Formula  Space group  Case  Functional  Remark  Result  experimental value
K$_{4}$NpS$_{5}$  I4/m  -  r2SCAN+rVV10  -  energy above hull 121 meV/atom; cohesive energy 3.79 eV/atom; density 3.30 g/cm³; formation energy with spin-orbit coupling -1.399 eV/atom  -
Pd$_{4}$Pt$_{2}$Sn  C2/m  -  DFT-r2SCAN  -  unscreened plasma energy of free electrons 3.95 eV; least unscreened plasma energy over polarisations 3.64 eV; lowest plasmon 20.98 eV; plasmonic quality −ε1/ε2 at 633 nm 0.60; sunlight absorbed by an opaque piece 30 %; daylight through a 10 nm film 23 %  -
Ba$_{2}$Si  P$\bar{6}$2m  -  DFT-r2SCAN  -  mean Bader basin volume (Ba) 32.8 Å³; mean Bader basin volume (Si) 49.1 Å³  -
SrBAsO5  P3121  holes  HSE06 + spin-orbit coupling  -  highest power factor over relaxation time (300 K) 21 ×10¹⁰ W/(m K² s); highest power factor over relaxation time (600 K) 29 ×10¹⁰ W/(m K² s); highest power factor over relaxation time (900 K) 33 ×10¹⁰ W/(m K² s)  -
Sc$_{5}$Co$_{2}$Al$_{4}$  Pbam  -  DFT-r2SCAN  -  log moment slope with log volume 2.91; hydrostatic bulk modulus 89.7 GPa  -
Cu$_{2}$BeSiSe$_{4}$  I$\bar{4}$2m  vacancy on the Si sublattice (V$_{Si}$)  r2SCAN with HSE06 band edges  further charges may be stable  unpaired electrons (charge +2) 0.00; unpaired electrons (charge +1) 1; unpaired electrons (charge -1) 3; unpaired electrons (charge -2) 2; unpaired electrons (charge -4) 0.00  -
Y$_{4}$N$_{2}$Te$_{2}$Se  C2/m  electrons  r2SCAN + spin-orbit coupling  The undoped crystal's own electrons and holes change the coefficient by 10 μV/K or more up to 10¹⁸ per cm³ at 600 K and up to 10¹⁹ at 900 K, and the second set's often at heavier doping and lower temperature too. Those values hang on the gap, and on giving electrons and holes the same relaxation time. r2SCAN usually makes a gap too narrow. HSE06 gives these bands a gap of 1.05 eV  Seebeck coefficient at 300 K (doping 1e+18 per cm³) -515 μV/K; Seebeck coefficient at 300 K (doping 1e+19 per cm³) -322 μV/K; Seebeck coefficient at 300 K (doping 1e+20 per cm³) -163 μV/K; Seebeck coefficient at 300 K (doping 1e+21 per cm³) -29 μV/K  -
FeSb$_{2}$O$_{4}$  P4$_{2}$/mbc  -  r2SCAN+U  -  Neel temperature 30 K; mean field temperature 55 K; Curie Weiss temperature -70 K; magnon bandwidth 7.0 meV; fastest magnon speed 3.1 km/s; slowest magnon speed 2.4 km/s  Néel temperature = 46 K
Hf$_{3}$Pt  Pm$\bar{3}$n  -  optPBE-vdW  -  volume 19.8 Å³/atom  -
Y$_{3}$Co$_{4}$  Immm  -  DFT-r2SCAN  -  resistivity times mean free path along worst axis 208 ×10⁻¹⁶ Ω m²  -
Hf$_{2}$NiPt$_{5}$  Pbam  -  DFT-r2SCAN  -  states at the Fermi level 0.062 per eV per atom  -
Fe$_{4}$Pd$_{3}$Pt$_{2}$  Imm2  -  DFT-PBEsol  -  magnetic moment 1.45 μB/atom  -